formula, space group, theory, V/N [Å³/atom]
Pb5SSe3Te, R3m, DFT-PBEsol, 28.8